Simulation summary

r²SCAN+rVV10 gives SbTeSe (space group C2/m, no. 12) an energy per unit area required to peel a layer from the bulk of 25.4 meV Å⁻², an exfoliation energy of 133 meV/atom and an E$_{exf}$ (lower-energy stacking) of 29.8 meV Å⁻².

r²SCAN+rVV10 predicts that TeS$_{2}$ (tellurium disulfide) (space group R$\bar{3}$m, no. 166) has an energy per unit area required to peel a layer from the bulk of 17.2 meV Å⁻², an exfoliation energy of 72 meV/atom and an E$_{exf}$ (lower-energy stacking) of 18.2 meV Å⁻².

r²SCAN+U+rVV10 gives Fe3Si4O10(OH)2 (space group P1) an energy per unit area required to peel a layer from the bulk of 15.6 meV Å⁻².

r²SCAN+rVV10 predicts that Zr$_{3}$NbS$_{8}$ (zirconium niobium sulfide) (space group R$\bar{3}$m, no. 166) has an energy per unit area required to peel a layer from the bulk of 17.8 meV Å⁻², an exfoliation energy of 67 meV/atom, an E$_{exf}$ (lower-energy stacking) of 19.6 meV Å⁻², a Fermi-level DOS of the isolated layer of 0.23 per eV per atom and a work function W of the 2D sheet of 5.55 eV.

r²SCAN+rVV10 gives Ba$_{2}$RuIrGe$_{2}$ (barium ruthenium iridium germanide) (space group P$\bar{4}$m2, no. 115) an energy per unit area required to peel a layer from the bulk of 32.0 meV Å⁻², an exfoliation energy of 99 meV/atom, a Fermi-level DOS of the isolated layer of 0.82 per eV per atom, a work function W of the 2D sheet of 2.39 eV and a monolayer total magnetic moment of 0.48 μB per formula unit.

r²SCAN+rVV10 predicts that HfSnSe$_{3}$ (hafnium tin selenide) (space group P2$_{1}$/m, no. 11) has an energy per unit area required to peel a layer from the bulk of 16.9 meV Å⁻², an exfoliation energy of 48 meV/atom and an E$_{exf}$ (lower-energy stacking) of 17.6 meV Å⁻².

r²SCAN+rVV10 gives AgMnP2S6 (space group C2) an energy per unit area required to peel a layer from the bulk of 16.6 meV Å⁻², an exfoliation energy of 53 meV/atom, a monolayer ionization energy of 6.00 eV, a monolayer electron affinity of 5.85 eV and an out-of-plane distance between a layer's outermost nuclei of 3.39 Å.

optB86b-vdW gives Ge2Se3 (space group P-31m) an energy per unit area required to peel a layer from the bulk of 18.8 meV Å⁻².

r²SCAN+D4 predicts that Ta4Bi2P3 (space group P63/mmc) has an energy per unit area required to peel a layer from the bulk of 23.7 meV Å⁻² and an exfoliation energy without dispersion correction of 6 meV Å⁻².

r²SCAN+rVV10 predicts that CeBiOS2 (space group P4/nmm) has an energy per unit area required to peel a layer from the bulk of 40.4 meV Å⁻², an exfoliation energy of 64 meV/atom, a Fermi-level DOS of the isolated layer of 0.63 per eV per atom, a work function W of the 2D sheet of 3.40 eV and a monolayer total magnetic moment of 0.85 μB per formula unit.

r²SCAN+rVV10 predicts that Tl2SrGeO4 (space group Pmn21) has an energy per unit area required to peel a layer from the bulk of 15.1 meV Å⁻², an exfoliation energy of 37 meV/atom, an E$_{exf}$ (lower-energy stacking) of 25.2 meV Å⁻² and a monolayer ionization energy of 5.34 eV.

r²SCAN+rVV10 gives Cu2RuCl6 (space group R-3) an energy per unit area required to peel a layer from the bulk of 19.3 meV Å⁻², an exfoliation energy of 70 meV/atom, a Fermi-level DOS of the isolated layer of 0.54 per eV per atom and a work function W of the 2D sheet of 6.16 eV.

r²SCAN+rVV10 gives Pt2RhS6 (space group C2/m) an energy per unit area required to peel a layer from the bulk of 29.1 meV Å⁻², an exfoliation energy of 104 meV/atom, an E$_{exf}$ (lower-energy stacking) of 39.8 meV Å⁻² and a Fermi-level DOS of the isolated layer of 0.60 per eV per atom.

r²SCAN+rVV10 gives ZrSeS$_{2}$ (space group P2$_{1}$/m, no. 11) an energy per unit area required to peel a layer from the bulk of 19.5 meV Å⁻², an exfoliation energy of 48 meV/atom, a monolayer ionization energy of 5.62 eV, a monolayer electron affinity of 4.68 eV and an out-of-plane distance between a layer's outermost nuclei of 6.04 Å.

r²SCAN+U+rVV10 gives Co$_{2}$ReO$_{7}$H$_{3}$ (space group P$\bar{3}$, no. 147) an energy per unit area required to peel a layer from the bulk of 12.7 meV Å⁻² and an exfoliation energy without dispersion correction of 3.2 meV Å⁻².

r²SCAN+rVV10 predicts that CaZn$_{2}$B$_{2}$O$_{6}$ (space group P$\bar{3}$, no. 147) has an energy per unit area required to peel a layer from the bulk of 24.2 meV Å⁻², an exfoliation energy of 49 meV/atom, an E$_{exf}$ (lower-energy stacking) of 48.5 meV Å⁻² and a monolayer ionization energy of 6.39 eV.